First-principles data

According to PET-OMAD-S+D3(BJ) (machine-learned potential), AlBNAs (R3m) has a unit cell volume (hexagonal axes) of 145.1 Å³, a number of atoms in the cell of 12 and a volume per atom of 12.09 Å³.

At the r²SCAN level, CeCoSiH (P4/nmm) shows a unit cell volume of 116.0 Å³ and a number of atoms in the cell of 8.

At the r2SCAN+rVV10 level, Ag2PtBr6 (R-3) shows a unit cell volume (hexagonal axes, 27 atoms) of 703.1 Å³.

At the PET-OMat-S (machine-learned potential) level, Sc2SbSe (R-3m) shows a unit cell volume (hexagonal axes) of 275.6 Å³ and a number of atoms in the cell of 12.

At the r²SCAN level, Mg4(SO4)3(SeO4) (P-4m2) shows a unit cell volume (24 atoms) of 252.0 Å³.

At the r²SCAN level, ilmenite AgSbO3 (R-3) shows a unit cell volume (hexagonal axes, Z = 6) of 414.3 Å³.

According to r²SCAN, Ba2Au6GeSb (C2/m) has a unit cell volume of 515.4 Å³ and a number of formula units Z of 2.

According to r²SCAN, Y2Co3Al9 (C2/c) has a unit cell volume (56 atoms) of 869.7 Å³.

At the HSE06+D3 level, LiCaCl3 (Cmc21) shows a unit cell volume of 478.8 Å³ and a number of formula units Z of 4.

At the PET-OMat-S (machine-learned potential) level, Sc2Cu2Sn (Cmmm) shows a unit cell volume (Z = 2) of 183.4 Å³.

At the GGA-PBE level, SbP5As6 (Cm) shows a unit cell volume (24 atoms) of 569.7 Å³ and a volume per atom of 23.74 Å³.

According to r2SCAN+SOC, IrSb (P63mc) has a unit cell volume of 99.48 Å³ and a number of formula units Z of 2.

At the GGA-PBEsol level, MnCo (P-6m2) shows a unit cell volume (Z = 1) of 20.01 Å³ and a volume per atom of 10.01 Å³.

At the GGA-PBEsol level, HfO2 (Pca21) shows a unit cell volume (Z = 4) of 132.2 Å³ and a volume per atom of 11.02 Å³.

At the HSE level, CTe8S7O32 (P1) shows a unit cell volume of 740.2 Å³, a number of atoms in the cell of 48 and a volume per atom of 15.42 Å³.

At the rev-vdW-DF2 level, HfNbCN (P4/mmm) shows a unit cell volume of 46.02 Å³ and a number of atoms in the cell of 4.

At the HSE06+D3 level, AlSe (R3m) shows a unit cell volume (hexagonal axes) of 286.6 Å³, a number of formula units Z of 6 and a volume per atom of 23.88 Å³.

According to r2SCAN+rVV10, Ag3Te2Cl2 (C2/m) has a unit cell volume (14 atoms) of 345.7 Å³.

At the r²SCAN level, InSn2TeSe2 (Imm2) shows a unit cell volume (12 atoms) of 345.2 Å³.

According to r2SCAN+rVV10, Cs3AsO3 (P213) has a unit cell volume (28 atoms) of 706.4 Å³ and a volume per atom of 25.23 Å³.

At the r²SCAN level, CrCoPt6 (Fm-3m) shows a unit cell volume of 468.8 Å³ and a number of atoms in the cell of 32.

According to r2SCAN+rVV10, GaGe3Sb (Imma) has a unit cell volume of 501.4 Å³ and a number of atoms in the cell of 20.

According to r2SCAN+rVV10, Bi4GeTe7 (P-3m1) has a unit cell volume (12 atoms) of 402.1 Å³.

At the SCAN+rVV10 level, PdO2 (Pa-3) shows a unit cell volume (Z = 4) of 131.1 Å³.

According to HSE, LaTaGe (P4/nmm) has a unit cell volume of 140.7 Å³ and a number of atoms in the cell of 6.

According to r2SCANh, Li4WO5 (P-1) has a unit cell volume (Z = 2) of 175.6 Å³ and a volume per atom of 8.780 Å³.

According to OFR2, Ag4BC (P4/mmm) has a unit cell volume (6 atoms) of 86.20 Å³.

At the WC level, Zn3Ge (Pm-3m) shows a unit cell volume (Z = 1) of 61.71 Å³.

According to PW91, PdIrGe (P63/mmc) has a unit cell volume of 90.09 Å³ and a number of atoms in the cell of 6.

According to PBE+D3(BJ), NbMoWS6 (P1) has a unit cell volume (Z = 1) of 157.2 Å³ and a volume per atom of 17.47 Å³.

According to r2SCAN+rVV10, Cs4CaCl6 (R-3c) has a unit cell volume (hexagonal axes) of 2379 Å³ and a number of formula units Z of 6.

According to GGA-PBE, LiPF6 (R-3) has a unit cell volume (hexagonal axes) of 289.0 Å³, a number of atoms in the cell of 24 and a volume per atom of 12.04 Å³.